DFT results

1. Tl2CoF6 [F-43m]: r²SCAN magnetic moment 0.00 μB per formula unit
2. La4O4TeS2 [Amm2]: r²SCAN net magnetic moment 0.00 μB per formula unit
3. RbMn2O3 [R-3m]: PBE+U (remark: another spin order may be lower) net magnetic moment 8.00 μB/formula unit
4. TaMoMn4 [P63/mmc]: GGA-PBE (remark: another spin order may be lower) net magnetic moment 0.61 μB per formula unit
5. hexagonal CePO4: GGA-PBEsol total spin moment 1.00 μB per formula unit
6. Zr2NiSi [P21/m]: r²SCAN magnetic moment 0.00 μB per formula unit
7. Li5MgSbTe2 [P-3m1]: r2SCAN+rVV10 net magnetic moment 0.00 μB/formula unit
8. TlSb2AsTe2 [P-3m1]: r2SCAN+rVV10 magnetic moment 0.00 μB per formula unit
9. In3TaSe4 [I-43m]: r2SCAN+rVV10 total magnetic moment per formula unit 0.00 μB
10. CuWTe2Cl [P3m1]: HSE06+D3 total magnetic moment 0.00 μB per formula unit
11. Rb2TiF5 [Immm]: r²SCAN (remark: other calculations of this phase find no net moment) net moment 1.00 μB/formula unit
12. In3Al2F9 [P63/m]: r2SCAN+rVV10 total magnetic moment 0.00 μB per formula unit
13. TiNb2Te6 [P-31m]: r2SCAN+rVV10 total spin moment 0.00 μB/formula unit
14. Cr2MnPt3Ni2 [Cmmm]: GGA-PBEsol (remark: not the ground state; doubtful) total spin moment per formula unit 9.00 μB
15. Ni12In10SnBi3 [R3m]: r²SCAN (remark: the magnetic order is undecided) net magnetic moment 0.10 μB/formula unit
16. MnRuNiGa [F-43m]: r²SCAN total spin moment 4.12 μB/formula unit
17. MnGaSi [Fdd2]: r²SCAN magnetic moment 0.00 μB/formula unit
18. La2CoN3 [Immm]: r2SCAN+rVV10 net moment 2.11 μB per formula unit
19. LiMnAuAl [F-43m]: r²SCAN total magnetic moment 4.17 μB per formula unit
20. RbPaSe3 [I4/mcm]: r2SCAN+rVV10 net magnetic moment 0.00 μB per formula unit
21. CaVO3F [C2/m]: r²SCAN net moment 0.00 μB per formula unit
22. Cu4MgO3 [Pm]: r²SCAN net moment per formula unit 0.19 μB
23. CoSbO2(PO4) [P2/c]: r2SCAN+U+rVV10 total spin moment 0.00 μB/formula unit
24. Ge3Se2S [P21/m]: r2SCAN+rVV10 total magnetic moment 0.00 μB per formula unit
25. Y3CS2 [Immm]: r²SCAN net magnetic moment 0.00 μB per formula unit
26. Cr2FeAl [Pmmm]: BLYP (remark: doubtful: the run may have ended in a false, metastable or unconverged electronic or spin state) net moment per formula unit 0.00 μB
27. MgCoPdO3 [C2/c]: r2SCAN+U net moment 0.00 μB per formula unit
28. NiFe2InTe3 [C2/m]: r²SCAN net magnetic moment 0.00 μB/formula unit
29. Sb8Te9 [R-3m]: r²SCAN total magnetic moment 0.00 μB/formula unit
30. CsAuHg [Cmcm]: r2SCAN+rVV10 magnetic moment per formula unit 0.00 μB
31. Co2NiCuN [P4/mmm]: r²SCAN magnetic moment per formula unit 3.73 μB
32. Li2BaCdS3 [P63mc]: r2SCAN+rVV10 magnetic moment 0.00 μB per formula unit